Calculations on CaPt7Sb2P2 (space group I4/mmm) with r2SCAN yield a PDOS(E_F) of calcium 3d orbitals per eV per atom of Ca of 0.34, a PDOS(E_F) of platinum 5d orbitals per eV per atom of Pt of 0.26, a PDOS(E_F) of antimony 5s orbitals per eV per atom of Sb of 0.078, a PDOS(E_F) of antimony 5p orbitals per eV per atom of Sb of 0.46 and a PDOS(E_F) of phosphorus 3p orbitals per eV per atom of P of 0.46.
Calculations on Ag1 Al2 Zr1 (space group P4/mmm, no. 123) with r2SCAN yield a PDOS(E_F) of zirconium 4d orbitals per eV per atom of Zr of 0.83, a PDOS(E_F) of silver 4d orbitals per eV per atom of Ag of 0.071 and a PDOS(E_F) of aluminum 3p orbitals per eV per atom of Al of 0.18.